DFT results

## trigonal CaPtV2O8 (calcium platinum vanadium oxide) (space group P-3m1, #164)
r²SCAN results
average QTAIM charge of Ca: 1.68 e
average QTAIM charge of Pt: 1.86 e
average QTAIM charge of V: 2.26 e
average QTAIM charge of O: -1.01 e

## tetragonal Sr2TeF2 (space group I4/mmm, #139)
r²SCAN results
bulk modulus B: 51 GPa

## tetragonal W3Pd intermetallic (space group P4/nmm, #129)
r²SCAN results
volume per atom: 16 Å^3/atom

## CaAs2 (space group P21/m), holes
r2SCAN + SOC results
remark: The undoped crystal's own electrons and holes change the coefficient by 10 μV/K or more up to 10¹⁹ per cm³ at 300 K, up to 10¹⁹ at 600 K and up to 10²⁰ at 900 K, and the second set's often at heavier doping and lower temperature too. Those values, of which some even have their sign reversed, hang on the overlap, and on giving electrons and holes the same relaxation time. r2SCAN can close a real gap
Seebeck coefficient at 900 K and a carrier concentration of 1e+18 cm⁻³: -38 μV/K
Seebeck coefficient at 900 K and a carrier concentration of 1e+20 cm⁻³: 92 μV/K
Seebeck coefficient at 900 K and a carrier concentration of 1e+21 cm⁻³: 87 μV/K

## orthorhombic MnRh5Zn6 intermetallic (space group Immm, #71)
r²SCAN results
nearest-neighbour Rh–Zn distance: 2.53 angstrom
nearest-neighbour Mn–Zn distance: 2.66 angstrom

## In19Sn13.1Ge4.4O63.5 glass
r2SCAN+rVV10 results
remark: a learned potential made the glass; this method failed its lab check; its conductivities tend to be low
harmonic (Allen-Feldman) thermal conductivity at 600 K: 0.870 W/(m·K)

## hexagonal LaZn5 (0001)/rhombohedral FeBO3 (0001) stack
r2SCAN+rVV10 results
shortest distance across the interface: 1.99 angstrom
interfacial dipole shift: -1.50 eV

## triclinic C20Cl14N4 (space group P-1, #2), pressurized to 3 GPa
r2SCAN+D3(BJ) results
harmonic mean of the directional hole effective masses: 3.498 m0

## ferroelectric orthorhombic hafnia, pair made of a H interstitial defect and a Zr-for-Hf substitution (H_{i}–Zr_{Hf})
HSE06 results
transition level (+/-) above Ev: 4.03 eV
transition level (+/-) below Ec: 2.05 eV

## FePt2Zn (space group I4/mmm)
r²SCAN results
n(Fe 3d) per atom summed over filled states: 6.5
centroid of the occupied Fe 3d PDOS (EF = 0): -4.10 eV
n(Pt 5d) per atom summed over filled states: 9.2
centroid of the occupied Pt 5d PDOS (EF = 0): -3.91 eV
n(Zn 3d) per atom summed over filled states: 10
centroid of the occupied Zn 3d PDOS (EF = 0): -7.67 eV

## rhombohedral BaCo2GeO6 (space group R-3c, #167)
r2SCAN+U results
enthalpy of formation: -1.9 eV per atom

## tetragonal Na5Y4Si4O16F (space group I-4, #82)
r²SCAN results
C11: 182 GPa
C12: 84.4 GPa
C13: 73.6 GPa
C33: 217 GPa
C44: 54.6 GPa
C66: 49.6 GPa

## cubic NiRh4In3 intermetallic (space group Im-3m, #229)
PBEsol results
crystallographic density Dx: 11.13 g/cm³
energy relative to competing phases: 55 meV/atom
N(EF): 0.87 per eV per atom

## orthorhombic ScZr2Ni3Al3 intermetallic (space group Amm2, #38)
r²SCAN results
unscreened Drude plasma energy: 3.45 eV
smallest principal Drude plasma energy ħω_p: 2.14 eV
lowest plasmon excitation energy: 16.09 eV
solar absorptance of an opaque sample: 43 %
visible light transmittance of a 10 nm film: 17 %
hyperbolic spectral bandwidth Δ(ħω): 0.23 eV

## Ca2AlSbO6 (space group P21/c)
HSE06 results
theoretical Eg: 5.1 eV

## rhombohedral Cs2Cu3ZrF12 (cesium copper zirconium fluoride) (space group R-3m, #166)
r²SCAN results
in-plane (ab) electron effective mass: 2.5 m0

## UVO3(AsO4)(SeO4) (space group P-1), (001) surface
r2SCAN+D4 results
E_surf: 0.2 J m-2

## triclinic NiO2F2 (space group P-1, #2), +1.2% strain applied along the [010] axis
rVV10 results
min. optical phonon freq. at Γ (imag. as negative): 145.9 cm⁻¹

## tetragonal Ba2LaNbO6 (barium lanthanum niobium oxide) (space group I4/m, #87), -0.8% strain applied along the [100] axis
r²SCAN results
elastic strain energy: 0.414 meV/atom
tension-positive uniaxial stress: -1.032 GPa

## trigonal Rb3Li2UCl9 (rubidium lithium uranium chloride) (space group P-3m1, #164)
r2SCAN+U shifted to the HSE06 gap results
no(589 nm): 1.68
refractive index nc at 589 nm: 1.69

## orthorhombic HfZrCoNi intermetallic (space group Amm2, #38)
PBEsol results
min. optical phonon freq. at Γ (imag. as negative): 110.3 cm⁻¹

## orthorhombic KHClF (space group Ima2, #46)
r²SCAN results
energy spacing of the two uppermost valence bands: 0.07 eV

## orthorhombic copper germanium selenide, neutral Se vacancy (VSe), 2b site (0, 0.5, 0.26), under Se-rich conditions
r²SCAN results
energy of formation: 1.6 eV

## cubic SrPt2 intermetallic (space group Fd-3m, #227)
r²SCAN results
C11: 189 GPa
C12: 101 GPa
C44: 62.4 GPa